Simulation summary

compound & symmetry & case & method & result & measured \\
\hline
Mn$_{2}$(AsO$_{4}$)(OH) & Pnnm, orthorhombic & - & r2SCAN+U & energy above hull 0.0 meV/atom; density 3.74 g/cm³ & density 3.76 g/cm³ (eveite) \\
3C-silicon carbide & - & boron–phosphorus complex (B$_{Si}$–P$_{Si}$) & HSE & binding energy (positive if they attract) (B_Si(-1) + P_Si(+1) → B_Si–P_Si(0)) 0.51 eV & - \\
Lu$_{2}$PbI$_{2}$ & R$\bar{3}$m, rhombohedral & -1.5% biaxial strain parallel to (0001) & r2SCAN+D3(BJ) & volume 33.1 Å³ per atom & - \\
YGaAl$_{2}$N$_{4}$ & Pmm2, orthorhombic & +3.6% axial strain in the [010] direction & r²SCAN & lowest optical phonon at the zone centre (negative if imaginary) 139.1 cm⁻¹; mean electronic relative permittivity 5.457; long-wavelength refractive index (mean over directions) 2.336 & - \\